Task: estimate the RPA+ on HSE06's orbitals result for Mn migration by the interstitial mechanism in WSe2 (bulk 2H, charge +2, unpaired electrons: 5) (remark: this method missed its lab check).
Answer: migration energy barrier Em within the (0 0 1) plane 0.87 eV

Task: estimate the HSE06 hybrid DFT result for the Ga–vacancy pair moving on the Ti sublattice in anatase titanium dioxide (net charge -5) (remark: The guest and the vacancy have formal charges of one sign, so they may repel, and be kept together only by the definition).
Answer: migration energy (Em) parallel to [0 1 0] 2.12 eV and peak energy of the highest guest-atom jump 2.00 eV

Q: What does HSE06 hybrid DFT give for migration of the F interstitial in ordered crystalline IGZO (singly negative)?
A: The migration energy (Em) parallel to [0 1 0] is 1.01 eV.

Q: What does RPA+ on HSE06's orbitals give for migration of the Mn interstitial in 4H-silicon carbide (doubly positive, unpaired electrons: 5) (remark: this method missed its lab check)?
A: The migration energy barrier Em within the (0 0 1) plane is 2.39 eV.

Task: estimate the RPA+ on r2SCAN's orbitals result for migration of the Cu interstitial in garnet YAG (singly positive) (remark: this method missed its lab check).
Answer: 3D migration barrier 0.47 eV

Task: estimate the CCSD(T) embedded in RPA+ result for migration of the O vacancy in rutile germanium dioxide (doubly positive) (remark: not checked against measurements).
Answer: hopping barrier ΔEm for the second-shortest site-to-site jump (2.68 Å) 1.73 eV

Q: What does HSE06 hybrid DFT give for Br migration by the vacancy mechanism in RbBr (rock-salt, charge +1)?
A: The migration energy for a single jump over the shortest distance (4.90 Å) is 0.61 eV.

Task: estimate the RPA+ on r2SCAN's orbitals result for migration of the O vacancy in bixbyite yttrium oxide (doubly positive) (remark: not checked against measurements).
Answer: hopping barrier ΔE_mig (single hop, 3rd shortest distance, d = 3.12 Å) 0.54 eV

Task: estimate the HSE06 on a learned potential's paths result for migration of the Sr interstitial in As6Sn2Sr5 [Pbam] (ion charge: 2, path: the easiest).
Answer: activation barrier for hopping 0.83 eV

Task: estimate the HSE06 hybrid DFT result for migration of the C interstitial in ordered ferroelectric Hf0.5Zr0.5O2 (doubly negative).
Answer: migration energy (Em) parallel to [1 0 0] 1.44 eV

Task: estimate the HSE06 hybrid DFT result for H migration by the interstitial mechanism in C (diamond-cubic, charge -1).
Answer: 3D migration barrier 2.48 eV

Q: What does r2SCAN meta-GGA give for Ag migration by the interstitial mechanism in ZnS [F-43m] (zinc-blende, charge +1)?
A: The 3D migration barrier is 0.27 eV.

Task: estimate the r2SCAN meta-GGA result for the Ge–vacancy pair moving on the Pt sublattice in platinum.
Answer: 3D migration barrier 0.75 eV, peak energy of the highest guest-atom jump 0.13 eV, activation energy for diffusion 1.11 eV, vacancy formation energy (Evf) 0.58 eV and solute–vacancy pair binding energy (negative = repulsive) 0.22 eV

Q: What does HSE06 hybrid DFT give for the Si–vacancy pair moving on the Ga sublattice in gallium arsenide (doubly negative)?
A: The 3D migration barrier is 2.57 eV and the peak energy of the highest guest-atom jump is 2.57 eV.

Q: What does RPA+ on r2SCAN's orbitals give for migration of the F vacancy in rocksalt sodium fluoride (singly positive)?
A: The migration energy for a single jump over the shortest distance (3.25 Å) is 0.87 eV.

Q: What does r2SCAN meta-GGA give for migration of the C interstitial in rhodium?
A: The 3D migration barrier is 1.64 eV.

Q: What does HSE06 on a learned potential's paths give for Sr migration by the vacancy mechanism in SrGa4O7 [C2/c] (charge: 2, path: the easiest)?
A: The activation barrier for hopping is 3.49 eV.

Q: What does r2SCAN meta-GGA give for Al migration by the interstitial mechanism in La2O3 [P-3m1] (hexagonal, charge +3) (remark: The lowest form distorts the whole of the smaller supercell, so paths through it had only the larger one's lighter search; The lowest form's or the saddle's largest moves, in the smaller cell and then in HSE06, add up to over 0.8 Å, so HSE06's value is less sure)?
A: The 2D migration barrier in the (0 0 1) plane is 1.31 eV and the migration barrier ΔEm in all three dimensions (upper limit) is 2.86 eV.

Task: estimate the HSE06 on a learned potential's paths result for migration of the Ca vacancy in monoclinic CaGe2O5 (ion charge: 2, path: the easiest).
Answer: activation barrier for hopping 3.13 eV

Task: estimate the RPA+ on HSE06's orbitals result for migration of the Ta interstitial in monoclinic hafnium oxide (doubly positive, unpaired electrons: 1) (remark: this method missed its lab check).
Answer: energy barrier to migration along [1 0 1] 2.75 eV

Task: estimate the RPA+ on HSE06's orbitals result for migration of the Ru interstitial in indium phosphide (singly positive, unpaired electrons: 3) (remark: The search reached its limit of time before it had tried every likely hop, so a lower path is likelier than usual).
Answer: 3D migration barrier 0.57 eV

Q: What does r2SCAN meta-GGA give for Zn migration by the interstitial mechanism in MgO [Fm-3m] (rock-salt, charge +2)?
A: The 3D migration barrier is 0.83 eV.

Q: What does HSE06 on a learned potential's paths give for Cs migration by the vacancy mechanism in Cs2MnVS4 [Fddd] (charge: 1, path: the easiest)?
A: The activation barrier for hopping is 0.53 eV.

Task: estimate the HSE06 hybrid DFT result for the Ca–vacancy pair moving on the Ga sublattice in gallium phosphide (net charge -4) (remark: The guest and the vacancy have formal charges of one sign, so they may repel, and be kept together only by the definition; The r2SCAN search in 216 sites also met a path whose top is at only about 1.9 eV).
Answer: 3D migration barrier 2.28 eV